Computed values

We ran r²SCAN+SOC on Ca1 Pt3 Si1 (I4mm) and found that its unit-cell volume (10 atoms) is 177.1 Å³. We ran DFT-PBE on Ca5 Sr1 (C2/m) and found that its cell volume is 529.1 Å³, its number of formula units Z is 2 and its volume per atom is 44.09 Å³.